{"compound": "wurtzite BeO", "method": "PBEsol", "lattice constant a [Å]": 2.696, "cell length c [Å]": 4.378, "density [g cm⁻³]": 3.014, "mean NN distance [Å]": 1.646, "experiment": "a = 2.698, c = 4.377 Å (bromellite (zincite type), 299 K, X-ray diffraction), density 3.01 g/cm³ (α)"}
{"compound": "T2-MgAl2C2", "space_group": "P-3m1", "system": "-1% uniaxial strain along [11-20]", "method": "PBEsol", "lattice constant a [Å]": 3.376, "cell length c [Å]": 5.780, "density [g cm⁻³]": 2.998, "mean NN distance [Å]": 2.091, "min. Mg–1NN distance [Å]": 2.472, "maximum first-shell Mg–neighbour separation r_max [Å]": 2.806, "experiment": "unstrained MgAl2C2 (P-3m1): a = 3.368 Å"}
{"compound": "wurtzite AlN", "space_group": "P63mc", "system": "+4.5% (0001) biaxial strain", "method": "PBEsol", "lattice constant a [Å]": 3.255, "cell length c [Å]": 4.828, "density [g cm⁻³]": 3.073, "mean NN distance [Å]": 1.915, "min. Al–1NN distance [Å]": 1.915, "maximum first-shell Al–neighbour separation r_max [Å]": 1.944, "experiment": "unstrained AlN (wurtzite, P63mc): a = 3.112, c = 4.981 Å, density 3.26 g/cm³ (300 K)"}
{"compound": "BN", "space_group": "F-43m", "method": "PBEsol", "lattice constant a [Å]": 3.608, "density [g cm⁻³]": 3.511, "mean NN distance [Å]": 1.562, "average distance from N to its 4 nearest neighbors [Å]": 1.562, "experiment": "a = 3.616 Å (c-BN, 298 K, X-ray structural analysis), density 3.487 g/cm³ (c-BN, 298 K)"}